{"formula": "zircon-type LuPO4", "sg": "I41/amd", "xc": "r2SCAN", "cell volume [Å³]": 275.0, "number of atoms in the cell": 24, "volume per atom [Å³]": 11.46}
{"formula": "Mo3ReS5Te2Se", "sg": "Pm", "xc": "LDA", "unit-cell volume (12 atoms) [Å³]": 227.3, "volume per atom [Å³]": 18.94}
{"formula": "F3 P1 Y2", "sg": "Cmmm, No. 65", "xc": "rVV10", "volume of the unit cell (12 atoms) [Å³]": 290.3}
{"formula": "Ag1 Al3", "sg": "P63/mmc, No. 194", "xc": "r2SCAN", "unit cell volume [Å³]": 143.6, "number of formula units Z": 2}
{"formula": "Al3 B1 P4", "sg": "R3m, No. 160", "xc": "r²SCAN+rVV10", "unit cell volume (hexagonal axes, 24 atoms) [Å³]": 439.4}
{"formula": "Al1 Ni1 Pt6", "sg": "P4/mmm, No. 123", "xc": "r2SCAN", "cell volume V [Å³]": 115.6, "number of formula units Z": 1}
{"formula": "C1 Ti1", "sg": "P63mc, No. 186", "xc": "revTPSS", "cell volume V [Å³]": 93.97, "number of atoms in the cell": 8, "volume per atom [Å³]": 11.75}
{"formula": "Ba1 La2 O4", "sg": "Cc, No. 9", "xc": "r²SCAN+rVV10", "cell volume [Å³]": 483.3, "number of formula units Z": 4}
{"formula": "KNbSe2", "sg": "P63/mmc", "xc": "r²SCAN+rVV10", "unit-cell volume [Å³]": 180.7, "number of formula units Z": 2, "volume per atom [Å³]": 22.59}
{"formula": "F3 K1 Mn1", "sg": "P4/mmm, No. 123", "xc": "PBEsol", "unit cell volume (Z = 1) [Å³]": 72.81, "volume per atom [Å³]": 14.56}
{"formula": "Au1 Cu2 Ga1 Lu4", "sg": "R-3m, No. 166", "xc": "HSEsol", "unit cell volume (hexagonal axes, 24 atoms) [Å³]": 485.2}
{"formula": "Ga2 N1 Sb1", "sg": "P3m1, No. 156", "xc": "LDA", "unit cell volume [Å³]": 74.14, "number of formula units Z": 1}
{"formula": "SrCu2GeS4", "sg": "P3121", "xc": "r2SCAN", "unit cell volume (Z = 3) [Å³]": 496.3}
{"formula": "Cd3 Se2 Te2 Zn1", "sg": "Cmm2, No. 35", "xc": "MACE-MPA-0+D3(BJ) (machine-learned potential)", "conventional cell volume [Å³]": 482.4, "number of atoms in the cell": 16, "volume per atom [Å³]": 30.15}
{"formula": "Sn1 Sr1 Zn4", "sg": "F-43m, No. 216", "xc": "AM05", "volume of the conventional unit cell (Z = 4) [Å³]": 471.0}
{"formula": "Nb4B2SnAs", "sg": "P-6m2", "xc": "PBEsol", "unit cell volume [Å³]": 122.6, "number of atoms in the cell": 8, "volume per atom [Å³]": 15.32}
{"formula": "α-MgCl2", "xc": "PBE+D3(BJ)", "cell volume (hexagonal axes) [Å³]": 198.4, "number of formula units Z": 3}
{"formula": "Al4 La1", "sg": "I4/mmm, No. 139", "xc": "PBE", "volume of the conventional unit cell (10 atoms) [Å³]": 213.1}
{"formula": "hcp Zn", "xc": "MACE-MPA-0 (machine-learned potential)", "unit cell volume (2 atoms) [Å³]": 30.37, "volume per atom [Å³]": 15.18}
{"formula": "Au3 Mg1 Zn2", "sg": "P4/mmm, No. 123", "xc": "r2SCAN", "unit-cell volume [Å³]": 97.32, "number of atoms in the cell": 6}
{"formula": "LiAu3In", "sg": "Cm", "xc": "r2SCAN", "unit cell volume [Å³]": 174.0, "number of atoms in the cell": 10}
{"formula": "Al1 As4 Ga3", "sg": "Pmm2, No. 25", "xc": "GFN1-xTB (tight binding)", "volume of the conventional unit cell (8 atoms) [Å³]": 187.4}
{"formula": "C5 Mo1 Nb2 Zr2", "sg": "R-3m, No. 166", "xc": "revPBE", "cell volume (hexagonal axes, Z = 3) [Å³]": 356.4}
{"formula": "PbSc2SnO6", "sg": "R3", "xc": "MACE-MPA-0 (machine-learned potential)", "conventional cell volume (hexagonal axes) [Å³]": 404.6, "number of formula units Z": 3}